Simulation summary

compound; symmetry; functional; DOS at the Fermi level (SOC included) [per eV per atom]
LaPd₄Te₂; P4₂/mnm, tetragonal; r²SCAN; 0.55